Computed values

Within DFT-LDA, RhCo2NiAl4 (P4/mmm) is found to have a magnetic moment per formula unit of 0.47 μB.
TiTa3N4 (Pm-3m) was studied in r2SCAN meta-GGA, where its net magnetic moment equals 0.00 μB per formula unit.
Within r2SCAN meta-GGA, orthorhombic Bi2SrSiO6 (No. 36) is found to have a total magnetic moment per formula unit of 0.00 μB.
monoclinic CoGeO3 (No. 15) was studied in r²SCAN+U, where its total magnetic moment equals 0.00 μB/formula unit.